When monoclinic Ca-Cu-Au compound CaCuAu$_4$ (C2/m) is calculated with r2SCAN, the energy above hull is 58 meV/atom, the cohesive energy is 3.66 eV/atom, the states at Fermi level is 0.25 per eV per atom, the unenhanced Sommerfeld coefficient is 3.54 mJ/(mol K²), the density is 13.13 g/cm³ and the formation energy with spin-orbit coupling is -0.377 eV/atom.
When orthorhombic LuNi$_2$SiH (Cmcm) is calculated with r2SCAN, the energy above hull is 0.0 meV/atom, the cohesive energy is 4.86 eV/atom, the states at Fermi level is 0.28 per eV per atom, the unenhanced Sommerfeld coefficient is 3.35 mJ/(mol K²) and the density is 8.91 g/cm³.
When monoclinic Mn (manganese metal) (C2/m) is calculated with r2SCAN, the energy above hull is 8 meV/atom, the cohesive energy is 3.22 eV/atom, the states at Fermi level is 0.65 per eV per atom, the unenhanced Sommerfeld coefficient is 1.53 mJ/(mol K²) and the density is 6.21 g/cm³. Experimentally, Mn (I-43m) has a cohesive energy of 2.91 eV per atom (300 K). Experimentally, Mn (phase not stated) has a Sommerfeld coefficient of 13.8 mJ/(mol K²) (2 to 4 K). Experimentally, Mn (α, A12, I-43m) has a density of 7.43 g/cm³ (293 K).
When YbAl2 (Fd-3m) is calculated with r2SCAN, the energy above hull is 0.0 meV/atom, the cohesive energy is 3.56 eV/atom, the states at Fermi level is 0.82 per eV per atom, the unenhanced Sommerfeld coefficient is 5.79 mJ/(mol K²), the density is 6.29 g/cm³ and the formation energy with spin-orbit coupling is -0.508 eV/atom. When it is measured, the Sommerfeld coefficient is 12 mJ/(mol K²) and the density is 6.168 g/cm³ (X-ray density).
We ran PET-OMat, harmonic, on a structure that the potential relaxed and DFT didn't on orthorhombic barium manganese scandium sulfide (BaMnSc$_2$S$_5$) (Pnnm) and found that its ratio of the lowest phonon gap's upper edge to its lower (1 if there is no gap) by a learned potential is 1, its zero-point energy by a learned potential is 35.2 meV per atom and its vibrational entropy at 298 K by a learned potential is 278.1 J/(mol K).
We ran r2SCAN on orthorhombic Ca-Ag-Sn compound Ca$_3$AgSn (Cmcm) and found that its energy above hull is 113 meV/atom, its cohesive energy is 2.95 eV/atom, its states at Fermi level is 0.39 per eV per atom, its unenhanced Sommerfeld coefficient is 4.55 mJ/(mol K²), its density is 3.84 g/cm³ and its formation energy with spin-orbit coupling is -0.470 eV/atom.
When cubic Ti-Ni-Cu-Al compound TiNiCuAl (F$\bar{4}$3m) is calculated with PBEsol+DMFT, the electronic heat capacity coefficient γ is 5.320 mJ/(mol K²).
We ran r2SCAN on SrCu2Au4 (I4/mmm) and found that its energy above hull is 75 meV/atom, its cohesive energy is 3.64 eV/atom, its states at Fermi level is 0.36 per eV per atom, its unenhanced Sommerfeld coefficient is 5.95 mJ/(mol K²), its density is 12.89 g/cm³ and its formation energy with spin-orbit coupling is -0.313 eV/atom.